helvite (Be3Mn4Si3O12S) was studied in optB88-vdW (remark: in its own antiferromagnetic order), where its magnetization M equals 0.00 μB/atom.
Within r²SCAN, Y2Pt2Al3 (C2/m) is found to have a magnetization M of 0.07 μB/atom.
Within r²SCAN, Ta5C3 (No. 194) is found to have a magnetization M of 0.00 μB/atom.
Within r²SCAN+U, CuZn(SO4)2 (No. 14) is found to have a magnetization M of 0.00 μB/atom.